Crystal, Symmetry, Functional, Total magnetic moment [μB/formula unit]
In7Pd4La3, C2/m, r²SCAN+rVV10, 0.00